Simulation summary

Task: estimate the PBEsol result for hexagonal MgRhSi (space group P-62m).
Answer: cell volume 135.4 Å³, number of formula units Z 3 and volume per atom 15.04 Å³

Q: What does AM05 give for orthorhombic BaSO4 (barium sulfate) (space group Pnma)?
A: The conventional cell volume (Z = 4) is 350.6 Å³ and the volume per atom is 14.61 Å³.

Task: estimate the PBEsol result for rhombohedral Zr3Nb3Pt2 (space group R32).
Answer: conventional cell volume (hexagonal axes, 24 atoms) 435.0 Å³

Task: estimate the r2SCAN+rVV10 result for tetragonal Ba2Pt2ZnI2 (space group I4/mmm).
Answer: unit-cell volume (Z = 2) 433.0 Å³

Task: estimate the r2SCAN result for trigonal Cs6Pb6Ti4Si2O21 (space group P-31m).
Answer: unit-cell volume 797.2 Å³ and number of atoms in the cell 39

Task: estimate the r2SCAN result for tetragonal CuAlO2 (cuprous aluminate) (space group P42/mmc).
Answer: unit-cell volume 99.76 Å³, number of formula units Z 2 and volume per atom 12.47 Å³

Q: What does PBEsol give for GeSi3 (space group P-3m1)?
A: The unit-cell volume is 164.9 Å³ and the number of formula units Z is 2.

Task: estimate the r2SCAN result for hexagonal HfAuAl (space group P-62m).
Answer: unit cell volume (Z = 3) 163.4 Å³

Q: What does HSE06 give for C40 vanadium disilicide (space group P6222)?
A: The unit cell volume (9 atoms) is 111.3 Å³.

Task: estimate the r2SCAN+D3(BJ) result for monoclinic ordered LaSe0.75S0.25At (space group Cm).
Answer: unit cell volume (24 atoms) 920.2 Å³

Task: estimate the PBEsol result for Se (space group Pmma).
Answer: cell volume 88.21 Å³ and number of atoms in the cell 4

Task: estimate the r2SCAN result for rhombohedral Mn2Co4GaSi (space group R-3m).
Answer: unit cell volume (hexagonal axes) 266.9 Å³ and number of formula units Z 3